DFT results

With r²SCAN, we obtain for Fe2RhPt6 [No. 12] a plasma frequency of 4.16 eV, a rms Fermi velocity of 3.64 ×10⁵ m/s, a resistivity times mean free path of 12.4 ×10⁻¹⁶ Ω m², a lowest plasma frequency of 3.85 eV, a highest plasma frequency of 4.41 eV and a resistivity times mean free path along best axis of 10.6 ×10⁻¹⁶ Ω m².
With GGA-PBEsol, we obtain for CoAg [No. 129] (cell parameters taken from CoPt) a density of states within about 0.2 eV of the Fermi level of 0.711 states/eV per atom, a mean Fermi velocity of 3.660 10⁵ m/s, a spin polarisation near the Fermi level of -53.79 %, a largest spin moment on one atom of 1.575 μB, a magnetocrystalline anisotropy per volume (positive for an easy axis) of -1.315 MJ/m³ and an orbital moment of the most magnetic element of 0.060 μB.
Calculations on p-type transport in Ca3(AsO4)2 (calcium orthoarsenate) [No. 166] with HSE06+SOC yield a highest power factor over relaxation time (300 K) of 19 ×10¹⁰ W/(m K² s), a highest power factor over relaxation time (600 K) of 35 ×10¹⁰ W/(m K² s) and a highest power factor over relaxation time (900 K) of 42 ×10¹⁰ W/(m K² s).
With r²SCAN, we obtain for Zr6AsS2 [No. 58] a resistivity times mean free path along worst axis of 38.5 ×10⁻¹⁶ Ω m².
With DFT-LDA, we obtain for MoReTe4 [No. 187] (at a pressure of 6 GPa) a volume of 21.3 Å³ per atom.
Calculations on the interface of Ge with Si0.21875Ge0.71875Sn0.0625, (001) orientation, at the in-plane lattice constant of Ge with HSE06+SOC yield an electron barrier from the first layer into the second of 0.0510 eV, a hole barrier from the first layer into the second of 0.0874 eV, a calculated first layer's gap of 0.716 eV and a calculated second layer's gap of 0.854 eV.
With r²SCAN+rVV10, we obtain for Fr8CmO6 [No. 2] a calculated least direct gap of 0.57 eV and a calculated band gap with spin-orbit coupling of 0.51 eV.
With r²SCAN, we obtain for Ruddlesden–Popper Ba3Sn2O7 an electron effective mass of 0.39 electron masses.
With r²SCAN, we obtain for BaMgTl [No. 129] a mean Bader basin volume (Ba) of 34.1 Å³, a mean Bader basin volume (Mg) of 11.3 Å³ and a mean Bader basin volume (Tl) of 57.2 Å³.
With GGA-PBEsol, we obtain for Fe5Ga [Cmmm] (+0.8% biaxial strain in the (001) plane) a magnetic moment of 1.79 μB per atom.
Calculations on Y3Mg3CuAuZn [No. 174] with r²SCAN yield an absorption of a small sphere in water (400 to 700 nm) of 24 μm²/μm³ and an absorption of a small sphere in water (700 to 1350 nm) of 5.3 μm²/μm³.
Calculations on Ag at the In position (Ag_In) in amorphous In40O60 (site-averaged) with HSE (remark: this method failed its lab check; a learned potential made the glass; often metastable) yield a transition level above valence band (-1/-2) of 2.22 eV and a transition level below conduction band (-1/-2) of -0.10 eV.
With r²SCAN+rVV10, we obtain for orthorhombic SrCaSi(001)/trigonal HfS2(0001) a work of separation of 0.95 J/m², a shortest distance across of 2.87 Å and an interface dipole of -2.67 eV.
Calculations on K2AgVSe4 [No. 70] with r²SCAN+rVV10 and r²SCAN yield an electron Frohlich coupling of 4.27, an electron polaron binding of 79 meV, an electron polaron mass of 16 m_e, a hole Frohlich coupling of 1.84, a hole polaron binding of 33 meV and a hole polaron mass of 1.4 m_e.
With r²SCAN, we obtain for CoNi2PdN [No. 123] a volume of 10.8 Å³ per atom.
With r²SCAN+rVV10, we obtain for C4H12Cl4Se2Te [No. 14] an electron effective mass of 1.20 electron masses.
Calculations on CaPdP [No. 26] with r²SCAN yield a states at the Fermi level per eV per atom of its element (Ca 3d) of 0.019, a states at the Fermi level per eV per atom of its element (Pd 4d) of 0.032 and a states at the Fermi level per eV per atom of its element (P 3p) of 0.045.
Calculations on a (110) slab of BiInO3 (bismuth indate) [No. 15] (terminated by half a plane of In over O, from the bulk band edges) with r²SCAN yield a surface ionization energy of 5.99 eV.
With rev-vdW-DF2, we obtain for SrLi2S2 [No. 164] an elastic Debye temperature of 420.2 K.
Calculations on Ba2InOsO6 [Fm-3m] with r²SCAN yield a density of 8.03 g/cm³, an energy above competing phases of -49 meV/atom and a cohesive energy of 5.39 eV/atom.
Calculations on GaAl2P3 [No. 44] (at a pressure of 4 GPa) with HSE yield a calculated band gap of 2.21 eV.
Calculations on BaZn(SeO4)2 [No. 148] with HSE yield a calculated least direct gap of 5.56 eV and a calculated band gap with spin-orbit coupling of 5.36 eV.
With GGA-PBEsol, we obtain for SrCu3O4 [Cmmm] (-0.5% uniaxial strain along [010]) (remark: doubtful) a lowest optical phonon at the zone centre (negative if imaginary) of 123.5 cm⁻¹.
Calculations on SrRhRuO6 [No. 149] (at T = 600 K) with r²SCAN yield a median speed (heat carriers along the best direction) of 2.1 km/s and a median lifetime (heat carriers along the best direction) of 2.7 ps.
With GGA-PBEsol, we obtain for Ag2ZnSnSe3S [No. 8] a bulk modulus of 58 GPa.
With r²SCAN+DMFT at 600 K with no U on the anions, paramagnetic, at long wavelengths, we obtain for Ni2InNbO6 [No. 146] a long-wave refractive index by DMFT of 2.192.
With r²SCAN, we obtain for the As-As pair (As_Si–As_Si) in diamond cubic elemental silicon a lowest energy found relative to the nearest pair (charge +2, 3.85 Å apart) of -0.39 eV, a lowest energy found relative to the nearest pair (charge +2, 4.52 Å apart) of -0.44 eV and a lowest energy found relative to the nearest pair (charge +2, 5.45 Å apart) of -0.48 eV.
Calculations on RaLuAgS3 [No. 12] with r²SCAN yield an electron density of states mass of 0.51 m_e, an effective density of conduction states at 300 K of 9.2e+18 per cm³, a distance to the next conduction band of 0.43 eV, a hole mass of 0.76 m_e, a hole density of states mass of 1.2 m_e and an effective density of valence states at 300 K of 3.4e+19 per cm³.
Calculations on Na2Cu(AsO4)(CO3) [P21/m] with r²SCAN yield a formation energy of -1.47 eV per atom.
Calculations on Hf3SiO8 [P-43m] with r²SCAN yield a bulk over shear modulus of 2.55, a longitudinal sound speed of 6.47 km/s, a transverse sound speed of 3.28 km/s, a mean sound speed of 3.68 km/s, a Debye temperature of 502 K and a minimum lattice thermal conductivity of 1.5 W/(m K).
Calculations on ordered In0.25Ga0.75As [No. 121] with HSE yield a calculated band gap of 1.08 eV. When In0.25Ga0.75As (alloy, F-43m) is measured, the band gap is 1.18 eV (film, strained on GaAs, optical measurement).
Calculations on HfV2O5 [No. 9] with r²SCAN+U yield a largest atomic moment of 1.50 μB, a magnetisation of 0.11 T and a lead of parallel spins over the best other order of -8 meV per magnetic atom.